With r2SCAN+D3(BJ)-ATM, we obtain for SOI₂ in #11 a calculated minimum direct energy gap of 1.469 eV.
Calculations on CsClF₂ in #194 with PBEsol yield a calculated minimum direct energy gap of 3.481 eV.
Calculations on YS₂ in #14 with HSE06 yield a calculated minimum direct energy gap of 1.822 eV.
Calculations on Al₃Ga₂As₅ in #8 (at p = 4 GPa) with HSE06 yield a calculated minimum direct energy gap of 2.643 eV.
With r2SCAN, we obtain for SnYCsCl₆ in #149 a calculated minimum direct energy gap of 4.324 eV.
With HSE06, we obtain for chalcopyrite ZnGeP₂ a calculated minimum direct energy gap of 2.071 eV. In experiments on ZnGeP2 (I-42d), the smallest direct gap is 2.37 eV (chalcopyrite, 298 K).
Calculations on Ga₃Se₂S in #156 (at p = 3 GPa) with HSE06+D3(BJ) yield a calculated minimum direct energy gap of 2.144 eV.
With HSE06, we obtain for Nb₂SrBa₃O₉ in #164 (under biaxial strain of +2.4% in the (0001) plane) a calculated minimum direct energy gap of 4.291 eV.